Calculated properties

CGe<sub>3</sub>Zr<sub>5</sub> [#193]
functional: PBEsol, at 300 K with vibrations
volume at 300 K with vibrations by PBEsol: 17.44 Å³ per atom

HfSSe [#156], nanosheet, 2 monolayers
functional: PBE+D3(BJ)
surface ionization energy: 5.69 eV